PET-OMat-S (machine-learned potential) gives trigonal Au4In3Y2 [No. 164] a conventional cell volume of 199.7 Å³, a number of formula units Z of 1 and a volume per atom of 22.19 Å³.
MACE-MPA-0 (machine-learned potential) predicts that L10 CoPt [No. 123] has a unit-cell volume (2 atoms) of 27.05 Å³.
r2SCAN predicts that Sm2Rh3Ge [R-3m] has a volume of the conventional unit cell (hexagonal axes, Z = 3) of 325.4 Å³.
PBEsol gives tetragonal AgLaTe2 [No. 113] a volume of the unit cell (8 atoms) of 253.2 Å³.
SOGGA gives orthorhombic Pd5Pt3Si [No. 44] a cell volume (Z = 2) of 255.8 Å³ and a volume per atom of 14.21 Å³.
r2SCAN gives monoclinic Cs2PbSn2Te4 [No. 12] a conventional cell volume of 733.8 Å³, a number of atoms in the cell of 18 and a volume per atom of 40.77 Å³.
r2SCAN+rVV10 gives orthorhombic AgBa2O3 [No. 71] a volume of the unit cell of 214.7 Å³, a number of atoms in the cell of 12 and a volume per atom of 17.89 Å³.
r2SCAN+U predicts that Y2CuGe2O8 [Cm] has a unit cell volume (52 atoms) of 618.3 Å³.
MACE-MPA-0 (machine-learned potential) gives orthorhombic ordered Ba0.5Ca0.5TiO3 [No. 38] a cell volume V of 253.5 Å³ and a number of atoms in the cell of 20.
r2SCAN+rVV10 predicts that triclinic C8H5N5 [No. 2] has a unit cell volume (Z = 2) of 398.5 Å³.
PBE predicts that orthorhombic O5SnW [No. 38] has a volume of the conventional unit cell (14 atoms) of 201.5 Å³.
rVV10 gives trigonal ordered GeS0.5Se0.5Te [No. 156] a volume of the conventional unit cell (6 atoms) of 154.4 Å³.